At the DFT (PBE) level, hcp Ir shows a unit cell volume of 29.16 Å³ and a number of atoms in the cell of 2.

At the r²SCAN+rVV10 level, AgCuZnGeTe4 in I-4, no. 82 shows a unit cell volume of 454.7 Å³, a number of formula units Z of 2 and a volume per atom of 28.42 Å³.

At the HSE06 hybrid DFT level, BaSn2S3 (barium tin sulfide) in I4/mmm, no. 139 shows a unit cell volume (Z = 2) of 333.1 Å³ and a volume per atom of 27.76 Å³.

According to HSE06 hybrid DFT, CdAl2SeTe3 in P1, no. 1 has a unit cell volume of 219.3 Å³ and a number of atoms in the cell of 7.

At the r2SCAN meta-GGA level, Cu2Ag2Au3Zn4 intermetallic in P-3m1, no. 164 shows a unit cell volume of 171.9 Å³, a number of formula units Z of 1 and a volume per atom of 15.63 Å³.

At the HSE06+D3 level, Ge2Sb2TeSe2S2 in P-3m1, no. 164 shows a unit cell volume of 211.4 Å³ and a number of atoms in the cell of 9.

At the DFT (PBEsol) level, BaCaTi2O6 (barium calcium titanium oxide) in Imm2, no. 44 shows a unit cell volume of 245.0 Å³ and a number of formula units Z of 2.

At the DFT (PBEsol) level, zircon-type ScPO4 shows a unit cell volume (Z = 4) of 250.9 Å³.

According to r2SCAN meta-GGA, LiSr4B3N6 in Im-3m, no. 229 has a unit cell volume of 412.7 Å³ and a number of atoms in the cell of 28.

According to r2SCAN meta-GGA, HfGe2 (hafnium germanide) in P6_222, no. 180 has a unit cell volume (Z = 3) of 158.2 Å³.

At the DFT (PBEsol) level, InAl2PAs2 in Immm, no. 71 shows a unit cell volume (Z = 2) of 225.4 Å³.

At the r2SCAN meta-GGA level, Ti2VMoC4 (titanium vanadium molybdenum carbide) in C2/m, no. 12 shows a unit cell volume (Z = 2) of 157.3 Å³.

At the DFT (PBEsol) level, ordered ZnS0.25Se0.5Te0.25 in Cm, no. 8 shows a unit cell volume (16 atoms) of 364.4 Å³ and a volume per atom of 22.77 Å³.

According to PET-OMat-S (machine-learned potential), GeSi2C2Sn in Imm2 has a unit cell volume of 184.9 Å³ and a number of atoms in the cell of 12.

According to DFT (PBE), SnWO5 (tin tungsten oxide) in Pm, no. 6 has a unit cell volume of 97.60 Å³, a number of atoms in the cell of 7 and a volume per atom of 13.94 Å³.

At the r²SCAN+SOC level, SiGeSb in P-3m1, no. 164 shows a unit cell volume of 184.4 Å³, a number of atoms in the cell of 6 and a volume per atom of 30.74 Å³.

At the DFT (PBE) level, TiVO4 (titanium vanadium oxide) in I-4m2, no. 119 shows a unit cell volume of 135.7 Å³ and a number of atoms in the cell of 12.

According to r2SCAN meta-GGA, MgHf4Co5 intermetallic in P4/mmm, no. 123 has a unit cell volume of 156.0 Å³ and a number of formula units Z of 1.

At the DFT (PBEsol) level, SnGeO4 in Cmmm, no. 65 shows a unit cell volume of 129.3 Å³ and a number of formula units Z of 2.

At the r²SCAN+U level, cubic double perovskite Sr2NiMoO6 shows a unit cell volume of 489.2 Å³ and a number of formula units Z of 4.

According to WC, SrMgZnIn2 in I-4m2 has a unit cell volume of 251.6 Å³, a number of atoms in the cell of 10 and a volume per atom of 25.16 Å³.

According to PET-OMat-S (machine-learned potential), Ba3GeAlSn2 in Imm2 has a unit cell volume (14 atoms) of 497.8 Å³.

At the PET-OMat-S (machine-learned potential) level, BaTiNiAs2 in I-4m2 shows a unit cell volume of 220.9 Å³, a number of formula units Z of 2 and a volume per atom of 22.09 Å³.

According to PBE+U, quadruple perovskite Cu3Mn4BiO12 has a unit cell volume of 416.4 Å³ and a number of atoms in the cell of 40.